Computed values

Ti2FeIr2PtAl2 [P-4m2, tetragonal] / HSEsol / net spin moment: 0.1 μ_B/atom
C11H11N3O4 [P-1, triclinic] / r²SCAN+rVV10 / energy offset between the first and second valence bands: 0.00 eV
Nb2VIr9 [P4/mmm, tetragonal] / DFT-r2SCAN / imaginary part of the dielectric constant due to interband transitions at 0.5 eV: 27 / imaginary part of the dielectric constant due to interband transitions at 0.75 eV: 38 / imaginary part of the dielectric constant due to interband transitions at 1 eV: 36 / imaginary part of the dielectric constant due to interband transitions at 1.25 eV: 49 / imaginary part of the dielectric constant due to interband transitions at 1.5 eV: 45 / imaginary part of the dielectric constant due to interband transitions at 2 eV: 47
C14H15O22S4Sc3 [P-1, triclinic] / r²SCAN+rVV10 / slope of E_g versus pressure: -42.3 meV/GPa / computed ∂E_g/∂(ln V): 1.23 eV / computed V(∂E_g^dir/∂V): 1.22 eV / modulus of hydrostatic compression: 29.1 GPa
MgCoCrS4 [Imma, orthorhombic] / DFT-r2SCAN / computed band gap: 1.1 eV
NdRh2B2C [I4/mmm, tetragonal] / DFT-r2SCAN / ε_1 at 633 nm: 4.1 / imaginary relative permittivity (2nk) at 633 nm: 17
hexagonal WC(10-10)/orthorhombic GeSe(100) interface, fit 2 / r²SCAN+rVV10 / shortest distance across the interface: 1.94 angstrom / interfacial dipole: 0.769 eV
Ba2(O2)F2 [C2/m, monoclinic] / DFT-r2SCAN / number of 5p electrons per barium atom in filled states: 5.9 / occupied Ba 5p band centre relative to the VBM: -11.34 eV / number of 2p electrons per oxygen atom in filled states: 4.7 / occupied O 2p band centre relative to the VBM: -2.75 eV / number of 2p electrons per fluorine atom in filled states: 5.8 / occupied F 2p band centre relative to the VBM: -4.02 eV
Fe3Co2Ni7 [C2, monoclinic] / DFT-HSE06 / net spin moment: 1.5 μ_B/atom
Pb3ZrTi2O9 [P4/mmm, tetragonal], under 1.5 GPa pressure / DFT-HSE06 / computed lowest direct bandgap: 2.758 eV
Al0.6Zr0.4O1.7/GaN gate stack / dielectric-dependent PBE0 (remark: a learned potential made the glass) / computed E_g of the dielectric: 6.638 eV
cubic ZnS(110)/cubic SiGe(110) heterointerface / r²SCAN+rVV10 with HSE06 band edges / valence band offset (ZnS relative to SiGe): -2.05 eV / conduction band offset (ZnS relative to SiGe): 0.343 eV